First-principles data

r2SCAN run on Na₂TeO₄ (Pbcn) finished: averaged Na self-IFC = 63 N/m, averaged Te self-IFC = 738 N/m, averaged O self-IFC = 227 N/m
r2SCAN run on NaSrBO₃ (P2₁/c) finished: averaged Na self-IFC = 78 N/m, averaged Sr self-IFC = 106 N/m, averaged B self-IFC = 631 N/m, averaged O self-IFC = 291 N/m
r2SCAN run on α-B (R3̄m) finished: averaged B self-IFC = 356 N/m
r2SCAN+U run on ZnNiF₆ (zinc nickel fluoride) (R3̄) finished: averaged Zn self-IFC = 164 N/m, averaged Ni self-IFC = 715 N/m, averaged F self-IFC = 159 N/m
r2SCAN run on Ag₃PSe₄ (Pmn2₁) finished: averaged Ag self-IFC = 45 N/m, averaged P self-IFC = 242 N/m, averaged Se self-IFC = 118 N/m
r2SCAN run on tetragonal AgGaS₂ finished: averaged Ag self-IFC = 46 N/m, averaged Ga self-IFC = 177 N/m, averaged S self-IFC = 148 N/m
r2SCAN+U+rVV10 run on Rb₃Mn₂Cl₇ (rubidium manganese chloride) (I4/mmm) finished: averaged Rb self-IFC = 25 N/m, averaged Mn self-IFC = 90 N/m, averaged Cl self-IFC = 52 N/m
r2SCAN+rVV10 run on BaMg₅Sb₄ (barium magnesium antimonide) (P3̄m1) finished: averaged Ba self-IFC = 63 N/m, averaged Mg self-IFC = 61 N/m, averaged Sb self-IFC = 91 N/m